Simulation summary

* Ca2TeSe (P4/mmm): DFT-PBE cell volume V 119.3 Å³, number of atoms in the cell 4
* ordered LaPd3Sn0.5Ge0.5 (C2/m): DFT-PBEsol volume of the unit cell (20 atoms) 403.2 Å³, volume per atom 20.16 Å³
* Hg4SSe3 (P-43m): PET-OMat-S (machine-learned potential) volume of the conventional unit cell 238.7 Å³, number of formula units Z 1
* InPtSi2 (P-1): DFT (r2SCAN) unit-cell volume (16 atoms) 301.8 Å³, volume per atom 18.86 Å³
* TiNbC2 (R3m): DFT (r2SCAN) unit cell volume (hexagonal axes) 131.4 Å³, number of atoms in the cell 12
* Mn8Co2C (Pmmm): DFT (r2SCAN) unit cell volume (11 atoms) 134.3 Å³, volume per atom 12.21 Å³
* TaSi4C5 (P3m1): MACE-MPA-0 (machine-learned potential) unit cell volume (Z = 1) 113.3 Å³
* In3Te (Imma): r²SCAN+rVV10 volume of the conventional unit cell 454.2 Å³, number of atoms in the cell 16
* Cu3Ru (P4/mmm): vdW-DF unit cell volume (4 atoms) 52.79 Å³, volume per atom 13.20 Å³
* IrO6Sn2 (P21/c): r²SCAN+rVV10 volume of the unit cell (Z = 8) 826.6 Å³
* Sc2HfO5 (C2/c): SevenNet-0 (machine-learned potential) unit-cell volume 402.7 Å³, number of formula units Z 4
* Ge7SnTe8 (R3m): r²SCAN+rVV10 conventional cell volume (hexagonal axes) 1339 Å³, number of formula units Z 3, volume per atom 27.90 Å³
* Cl3InK (P312): DFT (r2SCAN) volume of the unit cell (10 atoms) 359.8 Å³
* AlOF (Pnma): hybrid DFT (HSE06) unit cell volume (12 atoms) 121.2 Å³
* Au2CdPd6Zn3 (I4mm): SevenNet-0 (machine-learned potential) (remark: doubtful: it relaxed to a cell whose proportions differ from the given one's by over 8%) unit cell volume 379.4 Å³, number of formula units Z 2
* AlAs2Ga3P2 (R3m): DFT-PBEsol unit cell volume (hexagonal axes) 514.2 Å³, number of formula units Z 3, volume per atom 21.43 Å³
* Er2S4Sr (Pnma): DFT (r2SCAN) unit cell volume (Z = 4) 672.6 Å³, volume per atom 24.02 Å³
* ReRh2 (Immm): MS-PBEl unit-cell volume (6 atoms) 82.95 Å³
* CoSn2 (Fm-3m): DFT-PBEsol unit cell volume 228.8 Å³, number of atoms in the cell 12
* Hf3N16Na4Ti9 (P1): DFT (r2SCAN) cell volume 348.5 Å³, number of formula units Z 1
* Rh4Pt5Zn (P4/mmm): PET-OMat-S (machine-learned potential) unit-cell volume 147.8 Å³, number of atoms in the cell 10
* C15 HfZn2 (Fd-3m): DFT-PBE unit-cell volume (24 atoms) 396.9 Å³, volume per atom 16.54 Å³
* CsAlThSe4 (P21/m): r²SCAN+rVV10 conventional cell volume (14 atoms) 434.0 Å³, volume per atom 31.00 Å³
* BiCdIO2 (C2/m): DFT-PBE unit cell volume 437.8 Å³, number of atoms in the cell 20
* cubic CaO3Ti: MACE-MPA-0+D3(BJ) (machine-learned potential) cell volume V (5 atoms) 57.67 Å³, volume per atom 11.53 Å³
* AsGe5Ti3 (C2): DFT (r2SCAN) cell volume V (Z = 2) 283.9 Å³, volume per atom 15.77 Å³
* PtPdSi2 (Pmc21): SevenNet-0 (machine-learned potential) cell volume (Z = 2) 122.3 Å³
* BaMgZn2 (Amm2): HSEsol conventional cell volume (Z = 2) 214.9 Å³
* FeGaMgO4 (Imma): hybrid DFT (HSE06) volume of the unit cell 288.4 Å³, number of atoms in the cell 28
* CuLuO2 (R-3m): DFT-PBEsol volume of the unit cell (hexagonal axes) 171.6 Å³, number of formula units Z 3, volume per atom 14.30 Å³
* Bi2Co2NbSc (R3m): PET-OMat-S (machine-learned potential) volume of the conventional unit cell (hexagonal axes) 348.8 Å³, number of formula units Z 3
* CoF6Mn (R-3): vdW-DF2 (remark: not the ground state) cell volume V (hexagonal axes, 24 atoms) 298.2 Å³